formula; space group; method; maximum longitudinal piezoelectric stress coefficient [C/m²]; maximum longitudinal piezoelectric strain constant [pC/N]; maximum shear piezoelectric response d_shear [pC/N]; hydrostatic charge coefficient dh (absolute value) [pC/N]; maximum longitudinal g coefficient [mV m/N]; max. coupling kt² [%]
Sn2PdFeNb2; I-42d; r2SCAN; 1.91; 15.0; 34.5; 0.0; 37.4; 4.0
HgMgSeS; R3m; r2SCAN+rVV10 and r2SCAN; 0.44; 10.7; 21.7; 0.1; 100; 2.5